Computed values

Within r²SCAN+D3(BJ), Au is found to have a volume of the conventional unit cell of 69.01 Å³ and a number of atoms in the cell of 4.
Within DFT (r2SCAN), CuNi2TeO6 in C2/m is found to have a volume of the conventional unit cell of 228.4 Å³ and a number of formula units Z of 2.